Computed values

According to r2SCAN+SOC, orthorhombic In2CoMg (space group Imm2, #44) has a cobalt orbital moment m_orb for S ∥ a of 0.077 Bohr magnetons.